hexagonal NaPd2 in P6/mmm, #191; DFT-r2SCAN; total spin moment: 0.00 μB per formula unit
hexagonal Rh3HgPb2 in P6/mmm, #191; DFT-r2SCAN; magnetic moment: 0.00 μB/formula unit
monoclinic Ca2MgNpO6 in P2_1/c, #14; DFT-r2SCAN; total magnetic moment: 1.0 μB per formula unit
Fe7Al(PO4)8 in P1; r²SCAN+U (remark: the magnetic order is undecided); total magnetic moment: 5.00 μB/formula unit
BaSrNiO3 in C2/c; PBE+U; total spin moment: 0.00 μB/formula unit
monoclinic V2Nb2S5Se3 in Pm, #6; r²SCAN+D3(BJ) (remark: another spin order may be lower); total magnetic moment: 3.08 μB/formula unit
trigonal Na2Ba6Mn2Ta2O17 in P-3m1, #164; r²SCAN+U; total spin moment: 4.00 μB/formula unit
hexagonal ErIrPb in P-62m, #189; DFT-r2SCAN (remark: 4f moments left out); magnetic moment: 0.00 μB per formula unit
L12 Ni3Fe; DFT-PBEsol; net moment: 4.71 μB/formula unit
Ti6Fe7 in R-3; DFT-r2SCAN (remark: the magnetic order is undecided); total spin moment: 2.55 μB per formula unit
trigonal HfNb2C3 in P-3m1, #164; r²SCAN+rVV10; total spin moment: 0.00 μB per formula unit
triclinic Ag16CuCd8Si7O32 in P1, #1; DFT-r2SCAN (remark: the magnetic order is undecided); magnetic moment: 1.00 μB per formula unit